DFT results

## Ni₃Si₄ (#166)
DFT (r2SCAN) results
resistivity at 300 K of a square wire 8 nm wide in r2SCAN: 17.0 μΩ cm

## MgZr₃N₄ (#194)
DFT (r2SCAN) results
resistivity at 300 K of a square wire 8 nm wide in r2SCAN: 131.8 μΩ cm

## SrPt2Si (R-3m)
DFT (r2SCAN) results
resistivity at 300 K of a square wire 8 nm wide in r2SCAN: 17.4 μΩ cm